[r2SCAN+U] NaFe₂PtO₄ (P3̄m1, trigonal): unit cell volume (Z = 1) = 89.12 Å³, volume per atom = 11.14 Å³
[DFT (r2SCAN)] Ba₈LaRh₇F₄₀ (P1̄, triclinic): unit cell volume = 884.8 Å³, number of formula units Z = 1
[DFT (r2SCAN)] HfFe₂P₂ (P2₁/m, monoclinic): unit cell volume = 126.4 Å³, number of formula units Z = 2
[DFT (r2SCAN)] La(CN₂)F (Cmcm, orthorhombic): unit cell volume = 265.4 Å³, number of atoms in the cell = 20
[r2SCAN+rVV10] AgBi₂SbO₆ (P2₁/c, monoclinic): unit cell volume = 578.0 Å³, number of atoms in the cell = 40
[DFT-PBEsol] SnGeSi₄ (C222, orthorhombic): unit cell volume = 541.7 Å³, number of formula units Z = 4
[DFT (r2SCAN)] rocksalt RbH (Fm3̄m, cubic): unit cell volume = 216.4 Å³, number of formula units Z = 4, volume per atom = 27.06 Å³
[PET-OMat-S (machine-learned potential)] RuCoSi₂ (P4/mmm, tetragonal): unit cell volume (4 atoms) = 47.06 Å³
[DFT-PBE] FeIr (P4/mmm, tetragonal): unit cell volume = 26.44 Å³, number of formula units Z = 1
[DFT-PBE] Fe₃Si (Pm3̄m, cubic): unit cell volume (4 atoms) = 45.74 Å³
[PBE+D3] ordered In₀.₅Al₀.₅As₀.₅Sb₀.₅ (P3m1, trigonal): unit cell volume = 115.6 Å³, number of atoms in the cell = 4
[DFT-PBEsol] Ta₃Co₃Ge₂Si (P6̄, hexagonal): unit cell volume = 121.6 Å³, number of atoms in the cell = 9
[DFT (r2SCAN)] LiH₂PO₄ (Pna2₁, orthorhombic): unit cell volume (Z = 4) = 326.1 Å³
[DFT-PBE] La₂AgAu (Fm3̄m, cubic): unit cell volume (16 atoms) = 440.6 Å³, volume per atom = 27.54 Å³
[EAM (force field)] Ta₅W₃ (P4/mmm, tetragonal): unit cell volume (Z = 1) = 136.6 Å³
[r2SCAN+rVV10] Be₅PoTe₄ (I4̄, tetragonal): unit cell volume = 457.4 Å³, number of formula units Z = 2